DFT results

Compound & Space group & Functional & Remark & Result & experimental value \\
\hline
Cs$_{2}$CuCl$_{4}$ (cesium copper chloride) & Pnma & hybrid DFT (HSE06) & - & high-frequency dielectric constant 2.80; index of refraction 1.67; linear birefringence 0.051; electronic zero-frequency reflectivity R(0) 0.063; electronic polarisability 19.8 Å³ per formula unit & refractive index 1.648 (at 589 nm, middle principal value) \\
Sr$_{4}$Te$_{3}$S & P2/c & hybrid DFT (HSE06) & - & high-frequency dielectric constant 5.06; index of refraction 2.25; linear birefringence 0.003; electronic zero-frequency reflectivity R(0) 0.148; electronic polarisability 37.9 Å³ per formula unit & - \\
InSr$_{2}$SbSe$_{5}$ & Cmc2$_{1}$ & r2SCAN and r2SCAN+rVV10 & has imaginary modes & high-frequency dielectric constant 8.11; index of refraction 2.85; linear birefringence 0.382; electronic zero-frequency reflectivity R(0) 0.231; electronic polarisability 41.8 Å³ per formula unit; highest LO frequency of the IR-active modes 248 cm-1 & - \\
Ni(H$_{2}$PO$_{4}$)$_{2}$·2H$_{2}$O & P2$_{1}$/c & r2SCAN+U+rVV10 and HSE06 & - & high-frequency dielectric constant 2.50; ionic part of the relative permittivity 2.55; index of refraction 1.58; linear birefringence 0.063; electronic zero-frequency reflectivity R(0) 0.051; electronic polarisability 14.4 Å³ per formula unit & - \\
YBiFe2O6 & R3 & r2SCAN+U and HSE06 & - & high-frequency dielectric constant 5.69; ionic part of the relative permittivity 25.7; index of refraction 2.39; linear birefringence 0.111; electronic zero-frequency reflectivity R(0) 0.168; electronic polarisability 17.5 Å³ per formula unit & - \\
Al$_{2}$ScCON & R$\bar{3}$m & DFT (r2SCAN) & - & high-frequency dielectric constant 6.70; ionic part of the relative permittivity 12.3; index of refraction 2.59; linear birefringence 0.214; electronic zero-frequency reflectivity R(0) 0.196; electronic polarisability 10.4 Å³ per formula unit & - \\
ZnSr$_{3}$ON$_{2}$ & P4/mmm & hybrid DFT (HSE06) & - & high-frequency dielectric constant 4.63; index of refraction 2.15; linear birefringence 0.225; electronic zero-frequency reflectivity R(0) 0.134; electronic polarisability 16.8 Å³ per formula unit & - \\
BaCd$_{2}$P$_{2}$ (barium cadmium phosphide) & P$\bar{3}$m1 & hybrid DFT (HSE06) & - & high-frequency dielectric constant 9.52; index of refraction 3.09; linear birefringence 0.104; electronic zero-frequency reflectivity R(0) 0.261; electronic polarisability 22.4 Å³ per formula unit & - \\